Calculated properties

Ni₆GaAl₅ in No. 65 / DFT (PBEsol) / volume of the unit cell 281.7 Å³ / number of formula units Z 2
Fe₉MnPtPd in No. 6 / PET-OMat-S (machine-learned potential) / volume of the conventional unit cell 149.0 Å³ / number of formula units Z 1
Cd₂SO in No. 123 / DFT (PBEsol) / unit-cell volume 66.05 Å³ / number of formula units Z 1
IrIBr2 in C2 / rev-vdW-DF2 / unit cell volume (Z = 4) 474.0 Å³ / volume per atom 29.63 Å³
BaAuTl₂Bi in No. 63 / DFT (r2SCAN) / unit cell volume (Z = 4) 641.0 Å³
triclinic BiTaO₄ / DFT (r2SCAN) / conventional cell volume (24 atoms) 326.7 Å³
Ag₂AlGaO₄ in No. 166 / DFT (r2SCAN) / unit-cell volume (hexagonal axes) 275.6 Å³ / number of formula units Z 3
MgLiSn in F-43m / SCAN / unit cell volume 259.2 Å³ / number of formula units Z 4 / volume per atom 21.60 Å³
Ni5PtB6 in Cm / hybrid DFT (HSE06) / unit cell volume (Z = 2) 218.8 Å³
Rh₄Co in No. 12 / DFT (r2SCAN) / unit cell volume (Z = 2) 133.2 Å³ / volume per atom 13.32 Å³
Hf2InN in R-3m / DFT (r2SCAN) / unit cell volume (hexagonal axes) 200.0 Å³ / number of formula units Z 3
Mg₅Ag₂Sb₄ in No. 121 / DFT (r2SCAN) / unit-cell volume 589.8 Å³ / number of formula units Z 2
Na3CuI4 in P-43m / DFT (r2SCAN) / unit cell volume 314.9 Å³ / number of atoms in the cell 8 / volume per atom 39.36 Å³
hcp Sc in P63/mmc / rev-vdW-DF2 / cell volume (2 atoms) 47.78 Å³ / volume per atom 23.89 Å³
Ni₁₆N₃ in No. 166 / DFT (r2SCAN) / unit cell volume (hexagonal axes) 576.8 Å³ / number of formula units Z 3
HgZnSe₂ in No. 156 / PBE+D3(BJ) / conventional cell volume (4 atoms) 103.4 Å³